DFT results

At the PBEsol level, Hf4Co2Cu (R-3m) shows a volume of the unit cell (hexagonal axes, Z = 3) of 358.1 Å³.
At the PET-OMAD-S+D3(BJ) (machine-learned potential) level, Al3GaP2Sb2 (C2) shows a volume of the unit cell of 375.5 Å³ and a number of formula units Z of 2.
At the GFN1-xTB (tight binding) level, Pb4SSeTe2 (R3m) shows a volume of the unit cell (hexagonal axes) of 653.3 Å³, a number of formula units Z of 3 and a volume per atom of 27.22 Å³.
At the r2SCAN level, CoAgZn6 (P-6m2) shows a volume of the unit cell (8 atoms) of 110.5 Å³.
At the r2SCAN level, Hf4TaC5 (R-3m) shows a volume of the unit cell (hexagonal axes) of 365.4 Å³ and a number of atoms in the cell of 30.
According to PBE0, InAl3Sb4 (P3m1) has a volume of the unit cell of 245.0 Å³, a number of formula units Z of 1 and a volume per atom of 30.63 Å³.
At the AM05 level, zinc-blende ZnSe (F-43m) shows a volume of the unit cell of 185.2 Å³, a number of atoms in the cell of 8 and a volume per atom of 23.15 Å³.
At the LDA level, AlRe3 (Fm-3m) shows a volume of the unit cell (Z = 4) of 225.2 Å³.
At the r2SCAN level, Th3Pt4Cu4 (Immm) shows a volume of the unit cell (Z = 2) of 418.9 Å³.
According to LDA, PbTiO3 (Pm-3m) has a volume of the unit cell of 58.51 Å³ and a number of atoms in the cell of 5.
At the r2SCAN level, Fe5Ge3B (P63/mcm) shows a volume of the unit cell of 204.8 Å³, a number of atoms in the cell of 18 and a volume per atom of 11.38 Å³.
According to r2SCAN, rutile tin dioxide (P42/mnm) has a volume of the unit cell of 72.54 Å³ and a number of atoms in the cell of 6.